Calculated properties

r2SCAN+rVV10 gives K2Ta3Cl9 [C2/m] an electron effective mass m* of 3.50 m_0.

GAM predicts that CdSb2 [Pna2_1] has an electron effective mass m* of 0.12 m_0.

r²SCAN predicts that Li2PbNpS4 [P2/m] has an electron effective mass m* of 9.40 m_0.

r²SCAN predicts that MgZn6Se5Te2 [R3m] ((0001) in-plane biaxial strain of -1.6%) has an electron effective mass m* of 0.13 m_0.

r²SCAN predicts that Li5SbS4 [Immm] has an electron effective mass m* of 0.51 m_0.

r2SCAN+U gives TlCrF3 [P4/mbm] an electron effective mass m* of 0.56 m_0.

r2SCAN+U predicts that LaMnO4 [P2_1/c] has an electron effective mass m* of 4.20 m_0.

PBEsol gives Rb2SeBr4 [I4/mmm] an electron effective mass m* of 0.62 m_0.

optB88-vdW gives KLi5H4At2 [C222] an electron effective mass m* of 0.68 m_0.

r²SCAN gives NdP3O9·3H2O [P-6] an electron effective mass m* of 0.54 m_0.

r²SCAN predicts that Cs2SrF4 [I4/mmm] has an electron effective mass m* of 0.48 m_0.

r2SCAN+rVV10 predicts that C12H8Cl2N4Ni [P2_1/c] has an electron effective mass m* of 4.10 m_0.

r2SCAN+rVV10 gives Tl2TbScTe4 [P2/m] an electron effective mass m* of 0.84 m_0.

r2SCAN+rVV10 gives H2O [Cmc21] an electron effective mass m* of 0.60 m_0.

r2SCAN+rVV10 predicts that C13H10CdCl2N6 [P-1] has an electron effective mass m* of 2.60 m_0.

PBEsol predicts that ZnSbO2I [P2_1/m] (remark: doubtful) has an electron effective mass m* of 1.09 m_0.

r²SCAN predicts that InGa3Al3As7 [R3m] ((0001) in-plane biaxial strain of -1.5%) has an electron effective mass m* of 0.08 m_0.

r2SCAN+SOC predicts that CdZn3SeTe3 [Amm2] has an electron effective mass m* of 0.11 m_0.

PBEsol predicts that Zn3CdSSeTe2 [Amm2] has an electron effective mass m* of 0.09 m_0.

LDA gives xenon (Xe) [Im-3m] an electron effective mass m* of 0.34 m_0.

r2SCAN+U predicts that CoGa2TeO6 [C2/c] has an electron effective mass m* of 2.30 m_0.

TASK gives Ca2Pb4Te3Se3 [Pmmm] ((1,1) superlattice) an electron effective mass m* of 0.23 m_0.

r2SCAN+rVV10 gives FrCeSe2 [R-3m] an electron effective mass m* of 3.40 m_0.

r²SCAN predicts that defect chalcopyrite zinc gallium sulfide has an electron effective mass m* of 0.26 m_0.

r2SCAN+rVV10 gives BaAs2S4 [P1] an electron effective mass m* of 1.10 m_0.

r²SCAN predicts that Li2ScCl5 [Cmcm] has an electron effective mass m* of 2.60 m_0.

r2SCAN+U predicts that VSb2F8 [C2/c] has an electron effective mass m* of 1.40 m_0.

r²SCAN gives ReP2O7 [P2_1] an electron effective mass m* of 5.50 m_0.

r2SCAN+rVV10 gives Fr3Rb2AuSb2 [R-3m] an electron effective mass m* of 0.18 m_0.

TASK predicts that K2Cu2SSe [Amm2] has an electron effective mass m* of 0.47 m_0.

r²SCAN predicts that KS2AtO8 [C2/m] has an electron effective mass m* of 2.90 m_0.

r2SCAN+D3(BJ) gives Mg2TeCl2 [P-3m1] an electron effective mass m* of 0.40 m_0.